{"formula": "NiPt2Se6", "sg": "C2/m, No. 12", "xc": "HSE06+SOC", "conductivity-to-relaxation-time ratio (undoped, most conductive direction, 300 K) [×10¹⁸ per Ω m s]": 0.55, "conductivity-to-relaxation-time ratio (undoped, most conductive direction, 600 K) [×10¹⁸ per Ω m s]": 4.2, "conductivity-to-relaxation-time ratio (undoped, most conductive direction, 900 K) [×10¹⁸ per Ω m s]": 9.6, "undoped conductivity-to-relaxation-time ratio in the second most conductive principal direction at 300 K [×10¹⁸ per Ω m s]": 0.32, "undoped conductivity-to-relaxation-time ratio in the second most conductive principal direction at 600 K [×10¹⁸ per Ω m s]": 3.3, "undoped conductivity-to-relaxation-time ratio in the second most conductive principal direction at 900 K [×10¹⁸ per Ω m s]": 8.8}
{"formula": "Ga2Te5", "sg": "Cmc21", "xc": "r2SCAN+SOC", "remark": "The undoped crystal's own electrons and holes change the coefficient by 10 μV/K or more up to 10¹⁹ per cm³ at 900 K, and the second set's often at heavier doping and lower temperature too. Those values hang on the gap, and on giving electrons and holes the same relaxation time. r2SCAN usually makes a gap too narrow", "relaxation-time-normalized electrical conductivity of the undoped crystal parallel to the a axis at 600 K [×10¹⁸ per Ω m s]": 0.0055, "relaxation-time-normalized electrical conductivity of the undoped crystal parallel to the a axis at 900 K [×10¹⁸ per Ω m s]": 0.16, "σbb/τ at zero doping and T = 600 K [×10¹⁸ per Ω m s]": 0.00072, "σbb/τ at zero doping and T = 900 K [×10¹⁸ per Ω m s]": 0.020, "ratio of c-axis electrical conductivity to relaxation time at 600 K without doping [×10¹⁸ per Ω m s]": 0.0015, "ratio of c-axis electrical conductivity to relaxation time at 900 K without doping [×10¹⁸ per Ω m s]": 0.044}
{"formula": "WMoSe4", "sg": "P-6m2, No. 187", "xc": "r2SCAN+SOC", "remark": "The undoped crystal's own electrons and holes change the coefficient by 10 μV/K or more up to 10¹⁸ per cm³ at 900 K, and the second set's often at heavier doping and lower temperature too. Those values hang on the gap, and on giving electrons and holes the same relaxation time. r2SCAN usually makes a gap too narrow. HSE06 gives these bands a gap of 1.27 eV", "electrical conductivity per relaxation time σ/τ of the undoped material at 600 K [×10¹⁸ per Ω m s]": 0.00076, "electrical conductivity per relaxation time σ/τ of the undoped material at 900 K [×10¹⁸ per Ω m s]": 0.032}
{"formula": "Re2SbO6", "sg": "C2/c, No. 15", "xc": "HSE06+SOC", "electrical conductivity per relaxation time σ/τ of the undoped material at 300 K [×10¹⁸ per Ω m s]": 120, "electrical conductivity per relaxation time σ/τ of the undoped material at 600 K [×10¹⁸ per Ω m s]": 110, "electrical conductivity per relaxation time σ/τ of the undoped material at 900 K [×10¹⁸ per Ω m s]": 110}